{"compound": "lanthanum nickel phosphide (LaNi2P2)", "space_group": "I4/mmm", "method": "GGA-PBEsol", "volume of the unit cell (Z = 2) [Å³]": 149.2}
{"compound": "lanthanum germanide (LaGe2)", "space_group": "R-3m", "method": "r2SCAN meta-GGA", "unit cell volume (hexagonal axes) [Å³]": 228.1, "number of atoms in the cell": 9}
{"compound": "HoCu4Cd intermetallic", "space_group": "F-43m", "method": "r2SCAN meta-GGA", "conventional cell volume [Å³]": 361.2, "number of atoms in the cell": 24}
{"compound": "BaAg4TeSe2", "space_group": "R-3m", "method": "r²SCAN+rVV10", "cell volume V (hexagonal axes, Z = 3) [Å³]": 613.7}
{"compound": "nickel silicide (NiSi2)", "space_group": "P4/mmm", "method": "r2SCAN meta-GGA", "unit cell volume (Z = 1) [Å³]": 38.96, "volume per atom [Å³]": 12.99}
{"compound": "Rb2N3I", "space_group": "P4/mbm", "method": "PET-OMAD-S (machine-learned potential)", "volume of the unit cell [Å³]": 307.7, "number of formula units Z": 2}
{"compound": "Sn2CdHgSe4", "space_group": "P2/m", "method": "r2SCAN meta-GGA", "volume of the conventional unit cell [Å³]": 205.1, "number of formula units Z": 1}
{"compound": "tantalum vanadium carbide (Ta5VC6)", "space_group": "Pmmm", "method": "GGA-PBE", "volume of the unit cell (Z = 1) [Å³]": 131.2, "volume per atom [Å³]": 10.94}
{"compound": "Heusler Rh2MnSn", "space_group": "Fm-3m", "method": "r2SCAN meta-GGA", "unit cell volume [Å³]": 244.5, "number of atoms in the cell": 16, "volume per atom [Å³]": 15.28}
{"compound": "strontium copper nickel phosphide (SrCuNiP2)", "space_group": "C2", "method": "r2SCAN meta-GGA", "volume of the conventional unit cell (30 atoms) [Å³]": 476.1}
{"compound": "yttrium gallium aluminum nitride (YGaAlN3)", "space_group": "Cm", "method": "GGA-PBE", "unit cell volume [Å³]": 314.2, "number of formula units Z": 4, "volume per atom [Å³]": 13.09}
{"compound": "Li2RhGa intermetallic", "space_group": "F-43m", "method": "PW91", "volume of the conventional unit cell [Å³]": 216.1, "number of formula units Z": 4}